Simulation summary

[PBE+D3(BJ)] BiSbAs2SeTe5 (Cm): cell volume = 588.4 Å³, number of atoms in the cell = 20
[SevenNet-l3i5+D3(BJ) (machine-learned potential)] AuAgF6 (P-3) (remark: doubtful: it relaxed to a cell whose proportions differ from the given one's by over 8%): unit cell volume = 364.2 Å³, number of formula units Z = 3
[HSE06] TaCr2C2N (Amm2): unit cell volume (Z = 2) = 107.7 Å³
[revTPSS] protactinium mononitride (P6_3/mmc): cell volume = 60.38 Å³, number of formula units Z = 2, volume per atom = 15.10 Å³
[rVV10] Ga2TeS (P6_3mc): volume of the conventional unit cell = 216.2 Å³, number of formula units Z = 2, volume per atom = 27.03 Å³
[r2SCAN+rVV10] Ce2HfO6 (I4/mmm): unit cell volume = 223.0 Å³, number of atoms in the cell = 18, volume per atom = 12.39 Å³
[LDA] BaSrCa2Sn2 (Pmn2_1): volume of the unit cell = 406.2 Å³, number of atoms in the cell = 12
[PET-OMat-S+D3(BJ) (machine-learned potential)] Ga4Se3S (P3m1): unit cell volume = 189.9 Å³, number of formula units Z = 1
[HSE06] Ni5Cu2Sn (I4/mmm): volume of the unit cell = 189.1 Å³, number of formula units Z = 2
[r2SCAN+U] NaAgMoCl6 (P-31c): volume of the conventional unit cell (18 atoms) = 438.8 Å³
[PET-OMAD-S (machine-learned potential)] alpha-elemental tin: unit cell volume = 278.3 Å³, number of atoms in the cell = 8
[HSE06] Ni3Cu6Sn2Bi (P3m1): unit cell volume (12 atoms) = 170.5 Å³
[r2SCAN] Nb3W2Mo4 (P-3m1): conventional cell volume = 147.1 Å³, number of atoms in the cell = 9
[r2SCAN+rVV10] Si2SeS3 (Cm): cell volume V = 304.3 Å³, number of formula units Z = 2
[HSE03] K3VTe4 (I-43m): conventional cell volume (Z = 2) = 620.6 Å³
[PBEsol] Ag5Sn (Cmmm): cell volume V (Z = 2) = 211.4 Å³, volume per atom = 17.62 Å³
[SevenNet-l3i5 (machine-learned potential)] SnPb3Te4 (Pm-3m): cell volume (8 atoms) = 278.7 Å³
[r2SCAN] Na2CdSiO4 (Pc): unit cell volume (Z = 2) = 219.5 Å³, volume per atom = 13.72 Å³
[PET-OMat-S (machine-learned potential)] Co4Pd3Pt (Cm): volume of the conventional unit cell = 213.9 Å³, number of atoms in the cell = 16
[PET-OMAD-S+D3(BJ) (machine-learned potential)] In4Se3S (P3m1): unit cell volume (8 atoms) = 213.1 Å³
[r2SCAN] HfZrN2 (P4/mmm): cell volume V = 47.24 Å³, number of formula units Z = 1, volume per atom = 11.81 Å³
[CHGNet 0.3.0 (machine-learned potential)] NaRb3H4 (Pmmm): cell volume = 188.1 Å³, number of atoms in the cell = 8
[r2SCAN+rVV10] skutterudite cobalt triantimonide: volume of the conventional unit cell = 735.7 Å³, number of atoms in the cell = 32
[PBEsol] HfTi2VO8 (P2): unit cell volume = 125.9 Å³, number of atoms in the cell = 12
[r2SCAN] Mg2Ni9Ga8 (P6/mmm): unit cell volume = 254.0 Å³, number of atoms in the cell = 19, volume per atom = 13.37 Å³
[r2SCAN] Mg3Hg3Se4Te2 (P3m1): unit-cell volume = 360.7 Å³, number of formula units Z = 1
[PBEsol] RbTlSe (R3m): unit cell volume (hexagonal axes, 9 atoms) = 325.5 Å³, volume per atom = 36.17 Å³
[r2SCAN] FeNi3 (Imm2): volume of the unit cell = 86.88 Å³, number of atoms in the cell = 8
[r2SCAN+rVV10] BeCu2GeTe4 (I-42m): unit cell volume (16 atoms) = 404.9 Å³, volume per atom = 25.31 Å³
[HSE06] V4Ir (C2/m): unit cell volume (Z = 2) = 131.1 Å³
[PET-OMAD-S (machine-learned potential)] In3GaN4 (Cm): unit cell volume = 231.0 Å³, number of formula units Z = 2
[MACE-MPA-0 (machine-learned potential)] CsTmS2 (P6_3/mmc): conventional cell volume (Z = 2) = 228.3 Å³, volume per atom = 28.53 Å³